First-principles data

AgAuIn4 (Pmma) was studied in r²SCAN, where its cell volume V equals 276.5 Å³ and its number of atoms in the cell equals 12. FeSbO4 (F222) was studied in GGA-PBE, where its cell volume V equals 307.4 Å³ and its number of atoms in the cell equals 24.